PET-OMat-S+D3(BJ) (machine-learned potential) run on CdZn3S4 in P3m1 finished: conventional cell volume = 166.4 Å³, number of atoms in the cell = 8
rev-vdW-DF2 run on NaMg2As2 in R-3m, No. 166 finished: conventional cell volume (hexagonal axes) = 350.3 Å³, number of formula units Z = 3
r²SCAN run on YSc6InN8 in C2/m, No. 12 finished: conventional cell volume = 385.7 Å³, number of atoms in the cell = 32, volume per atom = 12.05 Å³
PBEsol run on CdSnS3 in R32, No. 155 finished: conventional cell volume (hexagonal axes) = 659.7 Å³, number of formula units Z = 6, volume per atom = 21.99 Å³
r²SCAN run on BaV2O6 in C222 finished: conventional cell volume = 851.6 Å³, number of atoms in the cell = 54, volume per atom = 15.77 Å³
SCAN run on InSn in P4/mmm, No. 123 finished: conventional cell volume (Z = 1) = 53.91 Å³
PBEsol run on Rb2PdCl3Br in Amm2, No. 38 finished: conventional cell volume = 458.4 Å³, number of atoms in the cell = 14, volume per atom = 32.74 Å³
PBEsol run on AgCuAl2 in Cmme, No. 67 finished: conventional cell volume (Z = 4) = 235.3 Å³
r²SCANh run on HgPbZn3S3Te2 in Cm, No. 8 finished: conventional cell volume (20 atoms) = 527.7 Å³, volume per atom = 26.38 Å³
rev-vdW-DF2 run on Ag2ClI in Amm2 finished: conventional cell volume (8 atoms) = 192.8 Å³
PBEsol run on WNi3In2 in P4/mmm, No. 123 finished: conventional cell volume = 85.06 Å³, number of formula units Z = 1, volume per atom = 14.18 Å³
PBE run on NiCuIn in P3m1, No. 156 finished: conventional cell volume = 44.12 Å³, number of formula units Z = 1, volume per atom = 14.71 Å³
MACE-MPA-0 (machine-learned potential) run on CsGa5S8 in C2/m (remark: doubtful: it relaxed to a cell whose proportions differ from the given one's by over 8%) finished: conventional cell volume (Z = 2) = 730.7 Å³, volume per atom = 26.10 Å³
r²SCAN+D4 run on LuOAt in P21/m finished: conventional cell volume (Z = 4) = 337.6 Å³, volume per atom = 28.13 Å³
r²SCAN run on Ti2Ga3B in Imm2, No. 44 finished: conventional cell volume (12 atoms) = 169.3 Å³
PBEsol run on Ni3Sc2S2 in R-3m finished: conventional cell volume (hexagonal axes, Z = 3) = 305.0 Å³
r²SCAN run on SmRh3B2 in P6/mmm finished: conventional cell volume (Z = 1) = 79.74 Å³
r²SCAN+rVV10 run on Rb5Nb4VO15 in Pma2, No. 28 finished: conventional cell volume (Z = 2) = 737.5 Å³
r²SCAN+SOC run on Hf2TaWN2 in P4mm, No. 99 finished: conventional cell volume = 86.09 Å³, number of formula units Z = 1
r²SCAN run on K4AuCuP2 in C2/m finished: conventional cell volume (Z = 2) = 428.7 Å³
r²SCAN+SOC run on AgAu5Sn2 in I4/mmm, No. 139 finished: conventional cell volume (16 atoms) = 301.4 Å³, volume per atom = 18.84 Å³
r²SCAN+D3(BJ) run on COTe in R3m, No. 160 finished: conventional cell volume (hexagonal axes, Z = 3) = 247.2 Å³
PBEsol run on platinum finished: conventional cell volume = 59.91 Å³, number of atoms in the cell = 4, volume per atom = 14.98 Å³
PBE run on Li2VTe2 in P-4m2 finished: conventional cell volume = 133.8 Å³, number of atoms in the cell = 5, volume per atom = 26.75 Å³